Computed values

Ti3IrPd2Ge2Si (Amm2, no. 38) by PBEsol → enthalpy of formation -0.8 eV per atom
PtCrSe4 (C2/m, no. 12) by r2SCAN+rVV10 → work function of the layer 5.89 eV, layer thickness d (between outermost atomic centres) 2.96 Å, lattice strain on going from bulk to free-standing monolayer -4.0 %, interlayer d-spacing of the bulk 5.31 Å, distance of closest approach between atoms of different layers 3.34 Å